Simulation summary

PdAl2 [Fm-3m] ((001) plane strained biaxially by +2.4%) was studied in MEAM (force field), where its lowest zone-center optical phonon frequency (negative if imaginary) equals 203.8 cm⁻¹.